Calculated properties

| Crystal | Symmetry | System | Method | Lowest optical phonon at the zone centre (negative if imaginary) [cm⁻¹] |
|---|---|---|---|---|
| hexagonal silver fluoride (AgF) | #194 | -2.4% equibiaxial strain in (0001) | DFT (r2SCAN) | 61.33 |